- CaNaRbCl4 in Imma: hybrid DFT (HSE06) theoretical least direct gap 6.22 eV, theoretical band gap with spin-orbit coupling 6.09 eV
- MnGeN2 (manganese germanium nitride) in Pna21, temperature: 300 K: DFT (r2SCAN) median free path (heat carriers) 230 nm, median speed (heat carriers) 3.4 km/s, median lifetime (heat carriers) 66 ps
- amorphous Hf63Ta16La14Sc7 oxide: r2SCAN with HSE06's shift (remark: a learned potential made the glass) theoretical Tauc gap 5.037 eV, refractive index at 633 nm 2.101
- Zn6CdS7 in R3m: DFT (PBEsol) elastic Debye temperature 328.2 K
- NiPuC2 in Amm2: hybrid DFT (HSE06) theoretical band gap 0.0 eV
- Ba2LiB5O10 in P21/m: DFT (r2SCAN) electron density of states mass 0.82 m_e, effective density of conduction states at 300 K 1.9e+19 per cm³, distance to the next conduction band 0.07 eV, hole mass 5.0 m_e, hole density of states mass 6.7 m_e, effective density of valence states at 300 K 4.3e+20 per cm³
- Fe3W in Immm: DFT (r2SCAN) unscreened plasma energy of free electrons 4.64 eV, least unscreened plasma energy over polarisations 4.30 eV, lowest plasmon 17.33 eV, sunlight absorbed by an opaque piece 41 %, daylight through a 10 nm film 16 %, width of hyperbolic range 0.00 eV
- sinoite (disilicon dinitride oxide), W_Si defect, substituted fraction x = 1/24: hybrid DFT (HSE06) (remark: doubtful: two programs disagree under PBEsol) largest spin moment on one atom 0.887 μB
- C16H14N2O4Zn in P-1: r2SCAN+rVV10 elastic constant (C11) 44.3 GPa, elastic constant (C12) 27.8 GPa, elastic constant (C13) 22.5 GPa, elastic constant (C22) 43.8 GPa, elastic constant (C23) 24.8 GPa, elastic constant (C33) 30.5 GPa
- ScMg2BiO6 in R3, free holes: HSE06 + spin-orbit coupling Seebeck coefficient at 600 K (doping 1e+18 per cm³) 860 μV/K, Seebeck coefficient at 600 K (doping 1e+19 per cm³) 662 μV/K, Seebeck coefficient at 600 K (doping 1e+20 per cm³) 464 μV/K, Seebeck coefficient at 600 K (doping 1e+21 per cm³) 267 μV/K
- MgZrO3 in R-3, (11-20) surface, 8.0 Å film: DFT (r2SCAN) surface electron affinity 2.5 eV
- Ba2SeF2 in I4/mmm, temperature: 600 K: r2SCAN+rVV10 lattice thermal conductivity 1.9 W/(m K), isotopically pure lattice thermal conductivity 1.9 W/(m K), lattice thermal conductivity in 100 nm grains 1.6 W/(m K), lattice thermal diffusivity 1.1 mm²/s, isochoric heat capacity 1.70 MJ/(m³ K), heat capacity weighted anharmonic linewidth percent of frequency 4.4
- ordered Mg0.4Cd0.6Se in I-4m2, +0.5% (001) biaxial strain: DFT (PBEsol) lowest optical phonon at the zone centre (negative if imaginary) 35.06 cm⁻¹
- CoTiGe in P63mc: TM volume 14 Å³ per atom
- CsNbCl6 in R-3m, Sn substituting for Nb, 1 in 4: DFT (r2SCAN) net spin moment of the cell 1 μB, largest spin moment on one atom 0.108 μB
- MnBaP2S8 in P-3: DFT (r2SCAN) effective density of valence states at 300 K 4.6e+19 per cm³, distance to the next valence band of its spin 0.17 eV, distance to the valence top of the other spin 0.06 eV
- 2H-tungsten disulphide in P63/mmc, Cl_S-H_i: hybrid DFT (HSE06) transition level above valence band (+2/0) 0.39 eV, transition level below conduction band (+2/0) 1.12 eV, transition level above valence band (0/-1) 1.30 eV
- Eu4As2O in I4/mmm: r2SCAN+rVV10 electrons per atom (filled shells, Eu 5d) 1.3, band centre from the Fermi level (filled shells, Eu 5d) -3.55 eV, electrons per atom (filled shells, Eu 4f) 6.9, band centre from the Fermi level (filled shells, Eu 4f) -0.51 eV, electrons per atom (filled shells, As 4s) 1.5, band centre from the Fermi level (filled shells, As 4s) -10.65 eV
- Y3Si5ON9 in Pbcm: hybrid DFT (HSE06) electronic permittivity 4.49, refractive index 2.12, birefringence 0.026, reflectance below the gap 0.129, electronic polarisability 27.5 Å³ per formula unit
- WSmO3N in P-1, (-111) surface: DFT (r2SCAN) surface energy 1.0 J/m²
- V2TaZrGe2 in P4mm: optB86b-vdW density of states within about 0.2 eV of the Fermi level 0.432 states/eV per atom
- InSrGe in C2/m: DFT (r2SCAN) elastic constant (C11) 72.0 GPa, elastic constant (C12) 20.9 GPa, elastic constant (C13) 29.3 GPa, elastic constant (C22) 93.7 GPa, elastic constant (C23) 36.4 GPa, elastic constant (C33) 59.6 GPa
- Y2Mo1.5Ti0.5O7 in Fd-3m, chemically disordered alloy: r2SCAN+U (remark: The cell didn't keep the structure that is given, since the atoms of one kind of site moved 0.10 Å together, so its values are those of a distorted form) energy of formation -3.1 eV per atom
- InPtTi4 in C2/m: DFT (r2SCAN) states at the Fermi level per eV per atom of its element (Ti 3d) 0.73, states at the Fermi level per eV per atom of its element (Pt 5d) 0.34, states at the Fermi level per eV per atom of its element (In 5s) 0.046, states at the Fermi level per eV per atom of its element (In 5p) 0.25
- MgAu2In in P2/m: DFT (r2SCAN) states at Fermi level with spin-orbit coupling 0.31 per eV per atom
- BaAgCmSe3 in Cmcm: r2SCAN+rVV10 field gradient Vzz (Ag) 2.34 ×10²¹ V/m², field gradient's asymmetry (Ag) 0.99, field gradient Vzz (Ba) -1.53 ×10²¹ V/m², field gradient's asymmetry (Ba) 0.20, quadrupole coupling size (Ba) 8.73 MHz, highest NQR line (Ba) 4.39 MHz
- ZnPd3 in Pm-3m, -0.75% (001) biaxial strain: WC lowest optical phonon at the zone centre (negative if imaginary) 133.6 cm⁻¹
- AlMo7 in Cmmm: DFT (r2SCAN) volume 15 Å³ per atom
- amorphous Fe60Co20B20: DFT (r2SCAN) (remark: a learned potential made the glass; this method failed its lab check) vibrational thermal conductivity at 300 K 0.94 W/(m K)
- AuSrBaSb in F-43m: hybrid DFT (HSE06) (remark: without LO-TO splitting) top optical phonon 102 cm⁻¹
- C9H11BBrF4FeO2Sb in P-1: r2SCAN+rVV10 theoretical least direct gap with spin-orbit coupling 3.41 eV
- In8Ag2Cu3 in Cmmm: DFT (r2SCAN) resistivity times mean free path along worst axis 13.5 ×10⁻¹⁶ Ω m²